Simulation summary

Q: What does r²SCAN give for Li6O(PO4)Br in F-43m?
A: The ratio of bulk to shear moduli (K/G) is 1.74, the longitudinal sound velocity is 6.46 km/s, the transverse sound velocity is 3.69 km/s, the average sound velocity is 4.10 km/s, the TD is 550 K and the minimum lattice thermal conductivity is 1.6 W/m·K.

Q: What does r²SCAN give for hexagonal Ta2CuGa3 in P63/mmc, #194 (remark: metallic, and in good metals electrons carry most of the heat)?
A: The ratio of bulk to shear moduli (K/G) is 1.65, the longitudinal sound velocity is 5.24 km/s, the transverse sound velocity is 3.04 km/s, the average sound velocity is 3.37 km/s, the TD is 410 K and the minimum lattice thermal conductivity is 1.1 W/m·K.